DFT results

Sn$_2$GeSe$_6$ (C2/m), 2D form, N = 2 layers by PBE+D3(BJ) => cleavage energy 0.37 J/m²
WMoO$_6$ (Pmn2$_1$), 2D form, 1-layer by rVV10 => cleavage energy 0.44 J/m²
bulk Janus 3R-MoSSe, 2D form, 1-layer by LDA => cleavage energy 0.34 J/m²
HfSSe (P3m1), 2D form, 1-layer by PBE+D3(BJ) => cleavage energy 0.41 J/m²